Calculated properties

compound; symmetry; functional; result
ScW₅Mo₆; Immm, No. 71; DFT-r2SCAN; "unscreened plasma energy of free electrons 6.19 eV; least unscreened plasma energy over polarisations 6.08 eV; lowest plasmon 15.26 eV; plasmonic quality −ε1/ε2 at 633 nm 0.09; sunlight absorbed by an opaque piece 36 %; daylight through a 10 nm film 18 %"
Sr₂AgAu₂; Immm, No. 71; DFT-r2SCAN; "unscreened plasma energy of free electrons 4.51 eV; least unscreened plasma energy over polarisations 3.59 eV; lowest plasmon 7.87 eV; plasmonic quality −ε1/ε2 at 633 nm 1.0; sunlight absorbed by an opaque piece 37 %; daylight through a 10 nm film 46 %"
ScZrZn₁₇; R3m, No. 160; DFT-r2SCAN; "unscreened plasma energy of free electrons 3.93 eV; least unscreened plasma energy over polarisations 3.85 eV; lowest plasmon 13.02 eV; sunlight absorbed by an opaque piece 39 %; daylight through a 10 nm film 16 %; width of hyperbolic range 0.00 eV"
YCuAuGe2; I-4m2; DFT-r2SCAN; "unscreened plasma energy of free electrons 4.55 eV; least unscreened plasma energy over polarisations 4.13 eV; lowest plasmon 15.36 eV; interband onset 0.39 eV; plasmonic quality −ε1/ε2 at 633 nm 0.08; sunlight absorbed by an opaque piece 44 %"
Cu5ZnAl2; I41/amd; DFT-r2SCAN; "unscreened plasma energy of free electrons 8.47 eV; least unscreened plasma energy over polarisations 8.40 eV; lowest plasmon 2.05 eV; width of clear window above plasmon 0.00 eV; plasmonic quality −ε1/ε2 at 633 nm 2.0; sunlight absorbed by an opaque piece 24 %"
Sr₃ZnO; Pm3̄m, No. 221; r2SCAN+rVV10; "unscreened plasma energy of free electrons 2.90 eV; lowest plasmon 7.56 eV; sunlight absorbed by an opaque piece 55 %; daylight through a 10 nm film 52 %; mean interband ε2 from 800 to 2500 nm 13"
La₄Zn₃Al; R3̄m, No. 166; DFT-r2SCAN; "unscreened plasma energy of free electrons 3.55 eV; least unscreened plasma energy over polarisations 3.41 eV; lowest plasmon 11.86 eV; plasmonic quality −ε1/ε2 at 633 nm 0.17; sunlight absorbed by an opaque piece 38 %; daylight through a 10 nm film 19 %"
Ba₃In₈Sn₃; Immm, No. 71; DFT-r2SCAN; "unscreened plasma energy of free electrons 3.49 eV; least unscreened plasma energy over polarisations 3.07 eV; lowest plasmon 10.76 eV; plasmonic quality −ε1/ε2 at 633 nm 0.32; sunlight absorbed by an opaque piece 32 %; daylight through a 10 nm film 19 %"